Computed values

Formula, Space group, Method, Remark, Result
mercury hafnium chloride HgHfCl6, "R-3, rhombohedral", SevenNet-0+D3(BJ) (machine-learned potential), -, "unit cell volume (hexagonal axes, Z = 3) 609.3 Å³"
(NH4)2Cd(NH3)2(C2O4)Cl2, P-1, r²SCAN+rVV10, -, unit cell volume (27 atoms) 257.9 Å³; volume per atom 9.550 Å³
LiF2H, P63/mmc, DFT-PBEsol, -, unit cell volume 67.22 Å³; number of formula units Z 2
SrAl2B2Se7, "R32, rhombohedral", DFT-PBEsol, -, "unit cell volume (hexagonal axes, 36 atoms) 1103 Å³"
Ag3CuRu2 intermetallic, "Amm2, orthorhombic", CHGNet 0.3.0 (machine-learned potential), -, unit cell volume (Z = 2) 190.5 Å³
scandium zirconium zinc nitride Sc2ZrZnN, "P4/mmm, tetragonal", PET-OMat-S (machine-learned potential), -, unit cell volume (Z = 1) 86.12 Å³; volume per atom 17.22 Å³
silver scandium sulfide AgScS2, "I-42d, tetragonal", DFT-PBEsol, -, unit cell volume 371.3 Å³; number of formula units Z 4; volume per atom 23.21 Å³
titanium rhodium germanide TiRh2Ge, "I4/mmm, tetragonal", DFT-PBEsol, doubtful: it relaxed to a cell whose proportions differ from the given one's by over 8%, unit cell volume 110.9 Å³; number of atoms in the cell 8
holmium thallium selenide HoTlSe2, "R-3m, rhombohedral", SevenNet-0 (machine-learned potential), -, "unit cell volume (hexagonal axes, 12 atoms) 352.1 Å³"
K2AgI3, P-3m1, DFT-r2SCAN, -, unit cell volume 229.4 Å³; number of formula units Z 1; volume per atom 38.23 Å³
ZrSiGe2, "P-4m2, tetragonal", DFT-r2SCAN, -, unit cell volume 100.2 Å³; number of formula units Z 1; volume per atom 25.05 Å³
hafnium indium nitride Hf2InN, "R-3m, rhombohedral", DFT-r2SCAN, -, "unit cell volume (hexagonal axes, Z = 3) 201.0 Å³"
tin germanide SnGe, "P-3m1, trigonal", vdW-DF3-opt1, -, unit cell volume 113.9 Å³; number of formula units Z 2
cesium hafnium fluoride Cs2HfF6, "P-3m1, trigonal", vdW-DF3-opt2, -, unit cell volume (9 atoms) 172.6 Å³; volume per atom 19.18 Å³
strontium lead titanium oxide SrPbTi2O6, "P4/mmm, tetragonal", SevenNet-l3i5 (machine-learned potential), -, unit cell volume 123.8 Å³; number of atoms in the cell 10
Sc2Pd3Au4 intermetallic, "C2/m, monoclinic", DFT-PBEsol, -, unit cell volume 295.8 Å³; number of atoms in the cell 18; volume per atom 16.43 Å³
europium selenide EuSe2, "I4/mcm, tetragonal", optB88-vdW, -, unit cell volume 310.2 Å³; number of atoms in the cell 12
ZnPd3Cu4 intermetallic, "Im-3m, cubic", DFT-r2SCAN, -, unit cell volume 208.8 Å³; number of formula units Z 2
cubic perovskite SrTiO3, -, DFT-PBE, -, unit cell volume (5 atoms) 61.32 Å³
HfWGeSi3, P4mm, BEEF-vdW, -, unit cell volume 91.48 Å³; number of atoms in the cell 6
RaCoP2O7, "P-1, triclinic", r²SCAN+U, -, unit cell volume 301.8 Å³; number of atoms in the cell 22; volume per atom 13.72 Å³
Pt2Al3 intermetallic, "P63/mmc, hexagonal", DFT-PBEsol, -, unit cell volume 169.5 Å³; number of formula units Z 2
Hf24PbSi15, Imm2, DFT-r2SCAN, -, unit cell volume (80 atoms) 1461 Å³
Co9Pt intermetallic, "Amm2, orthorhombic", DFT-r2SCAN, -, unit cell volume 224.0 Å³; number of formula units Z 2
iron cobalt gallium germanide Fe4Co8Ga3Ge, "R-3m, rhombohedral", DFT-r2SCAN, -, "unit cell volume (hexagonal axes, Z = 3) 548.6 Å³"
TiAlN2, P-4m2, SevenNet-l3i5 (machine-learned potential), -, unit cell volume (Z = 1) 46.04 Å³
CsCuHfTeS2, "Cmcm, orthorhombic", r²SCAN+rVV10, -, unit cell volume (24 atoms) 653.3 Å³; volume per atom 27.22 Å³
double perovskite Sr2NiIrO6, "P21/c, monoclinic", r²SCAN+U, -, unit cell volume 243.6 Å³; number of atoms in the cell 20
Co4ZnGa3 intermetallic, "R-3m, rhombohedral", PET-OMat-S (machine-learned potential), -, "unit cell volume (hexagonal axes, Z = 3) 285.9 Å³"
CsTa16C8P4Se8, "P-6m2, hexagonal", DFT-r2SCAN, -, unit cell volume (Z = 1) 680.1 Å³; volume per atom 18.38 Å³
cobalt telluride CoTe, "P63/mmc, hexagonal", DFT-PBEsol, -, unit cell volume 66.86 Å³; number of formula units Z 2; volume per atom 16.71 Å³
TiV2Mo, Fm-3m, BEEF-vdW, -, unit cell volume 236.7 Å³; number of atoms in the cell 16